At the r²SCAN level, YZn₃ (space group Cmcm) shows an energy above hull of 0.0 meV/atom, a cohesive energy of 2.54 eV/atom, a states at Fermi level of 0.47 per eV per atom, an unenhanced Sommerfeld coefficient of 4.40 mJ/(mol K²) and a density of 6.57 g/cm³.
At the r²SCAN level, FePd₃Pt₄ (space group I4/mmm) shows an energy above hull of 2 meV/atom, a cohesive energy of 5.14 eV/atom, a states at Fermi level of 0.65 per eV per atom, an unenhanced Sommerfeld coefficient of 12.24 mJ/(mol K²), a density of 16.16 g/cm³ and a formation energy with spin-orbit coupling of -0.165 eV/atom.
According to r²SCAN, Ag₁₄GaSn (space group Amm2) has an energy above hull of 25 meV/atom, a cohesive energy of 2.87 eV/atom, a states at Fermi level of 0.26 per eV per atom, an unenhanced Sommerfeld coefficient of 9.8 mJ/(mol K²), a density of 9.99 g/cm³ and a formation energy with spin-orbit coupling of 0.021 eV/atom.
At the r²SCAN level, Hf₅GaSb₃ (space group P6₃/mcm) shows an energy above hull of 0.0 meV/atom, a cohesive energy of 5.32 eV/atom, a states at Fermi level of 0.35 per eV per atom, an unenhanced Sommerfeld coefficient of 7.38 mJ/(mol K²), a density of 12 g/cm³ and a formation energy with spin-orbit coupling of -0.628 eV/atom. Experimentally, Hf5GaSb3 (P63/mcm) has a density of 12.398 g/cm³ (hexagonal, X-ray density).
At the r²SCAN level, Cs₈Ag₂HgO (space group P1̄) shows an energy above hull of 75 meV/atom, a cohesive energy of 1.48 eV/atom, a states at Fermi level of 0.27 per eV per atom, an unenhanced Sommerfeld coefficient of 7.7 mJ/(mol K²), a density of 3.62 g/cm³ and a formation energy with spin-orbit coupling of -0.278 eV/atom.
At the r²SCAN level, Ba₂Zn₇Ga (space group P4̄m2) shows an energy above hull of 73 meV/atom, a cohesive energy of 1.96 eV/atom, a states at Fermi level of 0.66 per eV per atom, an unenhanced Sommerfeld coefficient of 15.6 mJ/(mol K²) and a density of 6.06 g/cm³.
According to r²SCAN, LaAsO (space group P21/m) has an energy above hull of 20 meV/atom, a cohesive energy of 5.73 eV/atom, a states at Fermi level of 0.14 per eV per atom, an unenhanced Sommerfeld coefficient of 0.99 mJ/(mol K²) and a density of 6.14 g/cm³.
According to r²SCAN, Zr3NiIr2Zn2Ga (space group Amm2) has an energy above hull of 51 meV/atom, a cohesive energy of 5.36 eV/atom, a states at Fermi level of 0.64 per eV per atom, an unenhanced Sommerfeld coefficient of 13.59 mJ/(mol K²), a density of 10.23 g/cm³ and a formation energy with spin-orbit coupling of -0.718 eV/atom.
At the r²SCAN level, ZrCu₂Si₂ (space group I4/mmm) shows an energy above hull of 0.0 meV/atom, a cohesive energy of 5.06 eV/atom, a states at Fermi level of 0.20 per eV per atom, an unenhanced Sommerfeld coefficient of 2.35 mJ/(mol K²) and a density of 6.40 g/cm³.
At the r²SCAN level, CeCm₂O₆ (space group P3̄m1) shows an energy above hull of 7 meV/atom, a cohesive energy of 6.43 eV/atom, a states at Fermi level of 0.41 per eV per atom, an unenhanced Sommerfeld coefficient of 1.15 ×10⁻⁴ k_B/K per atom, a density of 10.14 g/cm³ and a net moment of 12 μB per formula unit.
At the r²SCAN level, BaAg₅Al₂ (space group Immm) shows an energy above hull of 111 meV/atom, a cohesive energy of 3.05 eV/atom, a states at Fermi level of 0.41 per eV per atom, an unenhanced Sommerfeld coefficient of 7.76 mJ/(mol K²) and a density of 7.00 g/cm³.
At the r²SCAN level, Sr₂AgAl₃Ge₄ (space group P4̄m2) shows an energy above hull of 96 meV/atom, a cohesive energy of 3.64 eV/atom, a states at Fermi level of 0.19 per eV per atom, an unenhanced Sommerfeld coefficient of 4.5 mJ/(mol K²) and a density of 5.03 g/cm³.
According to r²SCAN, ScZr₂Ir₃ (space group P3̄m1) has an energy above hull of 84 meV/atom, a cohesive energy of 7.07 eV/atom, a states at Fermi level of 0.83 per eV per atom, an unenhanced Sommerfeld coefficient of 11.70 mJ/(mol K²), a density of 12.7 g/cm³ and a formation energy with spin-orbit coupling of -0.923 eV/atom.
According to r2SCAN+rVV10, EuAuSb (space group P63/mmc) has an energy above hull of 0.0 meV/atom, a cohesive energy of 3.99 eV/atom, a states at Fermi level of 0.14 per eV per atom, an unenhanced Sommerfeld coefficient of 0.99 mJ/(mol K²), a density of 9.93 g/cm³ and a formation energy with spin-orbit coupling of -0.994 eV/atom.
According to r²SCAN, La₁₂RuIr₆ (space group R3̄) has an energy above hull of 0.0 meV/atom, a cohesive energy of 5.73 eV/atom, a states at Fermi level of 0.52 per eV per atom, an unenhanced Sommerfeld coefficient of 23.6 mJ/(mol K²), a density of 8.40 g/cm³ and a formation energy with spin-orbit coupling of -0.640 eV/atom.
At the r²SCAN level, Mg₈In₅Sn (space group I4̄) shows an energy above hull of 107 meV/atom, a cohesive energy of 2.12 eV/atom, a states at Fermi level of 0.38 per eV per atom, an unenhanced Sommerfeld coefficient of 12.6 mJ/(mol K²), a density of 4.38 g/cm³ and a formation energy with spin-orbit coupling of -0.056 eV/atom.